Simulation summary

## co-substituted NiGa (Fe on 3/10 Ni sites, Bi on 2/10 Ga sites)
r2SCAN results
remark: it fails the test of stability
volume change on forming from the elements: -13.91 %
heat of formation: -0.0668 eV/atom
energy above competing phases: 0.2401 eV/atom

## At3 Sr1 in P21/m
r2SCAN+rVV10 results
energy above hull: 0.0 meV/atom
states at Fermi level: 0.11 per eV per atom
unenhanced Sommerfeld coefficient: 1.04 mJ/(mol K²)
density: 6.90 g/cm³
formation energy with spin-orbit coupling: -1.153 eV/atom

## Ga1 Pd1 Sm1 in Pnma
r2SCAN results
energy above hull: 0.0 meV/atom
states at Fermi level: 0.56 per eV per atom
unenhanced Sommerfeld coefficient: 3.99 mJ/(mol K²)
density: 8.91 g/cm³

## Ni2 Si2 Sr1 in I4/mmm, -3.6% (001) biaxial strain
PBEsol+DMFT results
electronic heat capacity coefficient γ: 7.490 mJ/(mol K²)

## Ga2 N2 Ta1 Ti3 in P3m1
r2SCAN results
energy above hull: 59 meV/atom
cohesive energy: 5.84 eV/atom
states at Fermi level: 0.45 per eV per atom
unenhanced Sommerfeld coefficient: 8.48 mJ/(mol K²)
density: 7.80 g/cm³
formation energy with spin-orbit coupling: -1.180 eV/atom

## CoSbS in P213
r2SCAN results
vibrational entropy (50 K): 4.2 J/(mol K)
vibrational entropy (100 K): 19.2 J/(mol K)
vibrational entropy (200 K): 52.5 J/(mol K)
vibrational entropy (298 K): 78.0 J/(mol K)
vibrational entropy (600 K): 127.5 J/(mol K)
vibrational entropy (1000 K): 165.0 J/(mol K)

## Mn5 Si1 V6 in Immm
r2SCAN results
energy above hull: 55 meV/atom
cohesive energy: 4.33 eV/atom
states at Fermi level: 0.62 per eV per atom
unenhanced Sommerfeld coefficient: 17.6 mJ/(mol K²)
density: 6.33 g/cm³

## Ba1 Cu1 La1 Se3 in Pnma
r2SCAN+rVV10 results
isochoric heat capacity (50 K): 67.2 J/(mol K)
isochoric heat capacity (100 K): 116.4 J/(mol K)
isochoric heat capacity (200 K): 139.8 J/(mol K)
isochoric heat capacity (298 K): 145.2 J/(mol K)
isochoric heat capacity (600 K): 148.8 J/(mol K)
isochoric heat capacity (1000 K): 149.4 J/(mol K)

## Cu5 Ge1 Zn1 in C2/c
r2SCAN results
energy above hull: 56 meV/atom
cohesive energy: 3.53 eV/atom
states at Fermi level: 0.26 per eV per atom
unenhanced Sommerfeld coefficient: 4.34 mJ/(mol K²)
density: 8.58 g/cm³

## Mg5 S1 Te4 in I-4m2
r2SCAN results
lowest optical phonon at the zone centre (negative if imaginary): 43.19 cm⁻¹
mean linear thermal expansion coefficient at 300 K: 5.143 10⁻⁶/K
mean Grüneisen parameter at 300 K: 0.511
heat capacity at constant pressure at 300 K: 232.5 J/(mol K)
entropy at 298.15 K: 360.0 J/(mol K)

## Ba2 P1 Sb2 Sc2 in I4/mmm
r2SCAN+rVV10 results
energy above hull: 45 meV/atom
cohesive energy: 4.46 eV/atom
states at Fermi level: 0.81 per eV per atom
unenhanced Sommerfeld coefficient: 13.30 mJ/(mol K²)
density: 4.90 g/cm³
formation energy with spin-orbit coupling: -1.313 eV/atom

## CoPtNiSi3 in Pmm2
PBEsol+DMFT results
electronic heat capacity coefficient γ: 8.724 mJ/(mol K²)